Within HSE, electrons in DyCdGa [P-62m] is found to have a thermoelectric power at 300 K and a carrier density of 1e+18 cm⁻³ of -11 uV/K, a thermoelectric power at 300 K and a carrier density of 1e+19 cm⁻³ of -11 uV/K, a thermoelectric power at 300 K and a carrier density of 1e+20 cm⁻³ of -11 uV/K and a thermoelectric power at 300 K and a carrier density of 1e+21 cm⁻³ of -11 uV/K.
Within r²SCAN, Nb3V3Sb2 [R32] is found to have a ΔE_f of -0.3 eV atom⁻¹.
ordered NbRuSb0.5As0.5 [Pm, monoclinic] was studied in HSE, where its calculated smallest valence-to-conduction band separation at the same k-point equals 1.40 eV, its calculated E_gap with SO coupling equals 0.94 eV and its calculated min. direct gap (incl. SOC) equals 1.39 eV.
Within HSE06 with spin–orbit coupling, SrAg2SiSe2S2 [C2] is found to have an undoped Seebeck coefficient along the best-conducting direction at 900 K of -204 uV/K, an intrinsic thermopower along the second most conductive direction at 900 K of -50 uV/K and a thermoelectric power of the undoped crystal along its least conducting principal axis at 900 K of -238 uV/K.